DFT results

Task: estimate the SCAN+rVV10 result for BaSr$_2$FeO$_5$ (Immm) (spin-unpolarized) (remark: doubtful: it includes the strain energy of another functional's geometry).
Answer: energy relative to the ferromagnetically initialized state 1071 meV per Fe atom